Calculated properties

Compound & Symmetry & Functional & Result \\
\hline
LiCuGa2SeS3 & P1, No. 1 & DFT (PBEsol) & static k value 10 \\
La6RhAg5 & Cmmm, No. 65 & DFT (r2SCAN) & C_abs/V of a small sphere in water (400–700 nm) 22 μm²/μm³; C_abs/V of a small sphere in water (700–1350 nm) 8.7 μm²/μm³ \\
RbKNaSb & P6_3mc, No. 186 & SOGGA & lowest zone-center optical phonon frequency (negative if imaginary) 37.46 cm^-1 \\
CaAg3In2 & P6/mmm, No. 191 & DFT (r2SCAN) & G-modulus 30 GPa; Young's modulus 77 GPa \\
NaBa3NpO6 & R-3c, No. 167 & DFT (r2SCAN) & E above hull 0.0 meV/atom; cohesive energy Ec 5.58 eV atom⁻¹; theoretical density 6.50 g/cm³; ΔHf (incl. SOC) -2.997 eV atom⁻¹ \\
LaCo5Ga7 & Imm2, No. 44 & DFT (r2SCAN) & 4s orbital population per Ga atom (occupied states) 1.1; EF-referenced center of mass of the occupied Ga 4s partial DOS -6.90 eV; 4p orbital population per Ga atom (occupied states) 2.3; EF-referenced center of mass of the occupied Ga 4p partial DOS -4.15 eV \\
HoCoGe & Pnma & DFT (r2SCAN) & DOS at the Fermi level 0.84 per eV per atom \\
BaGeF4 & P4/nmm, No. 129 & r²SCAN+rVV10 & distance between the nearest germanium and fluorine atoms 1.87 Å; distance between the nearest barium and fluorine atoms 2.61 Å \\